We ran r2SCAN+U on Fe2GaO4 in C2/c and found that its magnetic moment is 0.00 Bohr magnetons per atom. Experimentally, Fe2GaO4 (spinel, Fd-3m) has a saturation moment per atom of 0.667 μB (slowly cooled). When AgAsSeO6 in P312, #149 is calculated with r2SCAN, the selenium electric field gradient (Vzz) is 1.59 ×10²¹ V/m², the asymmetry parameter of the electric field gradient at Se is 0.00, the oxygen electric field gradient (Vzz) is -14.5 ×10²¹ V/m², the asymmetry parameter of the electric field gradient at O is 0.91, the size of the O NMR quadrupolar coupling CQ is 8.95 MHz and the highest NQR transition frequency for O is 2.40 MHz. We ran r2SCAN+rVV10 on matlockite-type BaIF and found that its average Ba Bader charge is 1.61 e, its average I Bader charge is -0.75 e and its average F Bader charge is -0.87 e. When Sr3Sb2Te2S4 in R-3m, #166 is calculated with r2SCAN+rVV10, the E_exf per unit area is 19.0 meV Å⁻², the exfoliation energy per atom is 27 meV per atom and the ionisation energy of the monolayer is 5.53 eV.